DFT results

At the HSE06 level, gray antimony (Sb) (-3% (10-10) biaxial strain) shows a lowest optical phonon at the zone centre (negative if imaginary) of 99.00 cm⁻¹.
According to PET-OMat-S (machine-learned potential), InAl2NSb2 [Cm] (on the lattice of InGa2NSb2) has a lowest optical phonon at the zone centre (negative if imaginary) of 60.84 cm⁻¹.
At the r²SCAN level, Co6GeSi2Zn3 [Cmmm] (+1% (001) biaxial strain) shows a lowest optical phonon at the zone centre (negative if imaginary) of 123.4 cm⁻¹.
According to HSE06, Al2CuNiPt2Ti2 [P-4m2] has a lowest optical phonon at the zone centre (negative if imaginary) of 30.32 cm⁻¹.